{"formula": "La₂MgMoO₆", "sg": "P1̄", "xc": "r²SCAN+U", "convex hull distance ΔE_hull [meV/atom]": 0.0, "calculated density [g/cm3]": 6.47}
{"formula": "Cs₂Zn(CO₃)₂", "sg": "R3̄m", "xc": "r²SCAN+rVV10", "convex hull distance ΔE_hull [meV/atom]": 75, "cohesive energy [eV/atom]": 4.97, "calculated density [g/cm3]": 4.59}
{"formula": "cubic double perovskite lead scandium tantalate", "xc": "r²SCAN", "convex hull distance ΔE_hull [meV/atom]": 37, "cohesive energy [eV/atom]": 6.04, "calculated density [g/cm3]": 9.09, "formation energy E_f calculated with spin–orbit coupling (SOC) [eV/atom]": -2.502}
{"formula": "Ba2HfZrSe6", "sg": "Fm-3m", "xc": "r²SCAN+rVV10", "convex hull distance ΔE_hull [meV/atom]": 90, "cohesive energy [eV/atom]": 5.20, "calculated density [g/cm3]": 5.95, "formation energy E_f calculated with spin–orbit coupling (SOC) [eV/atom]": -1.861}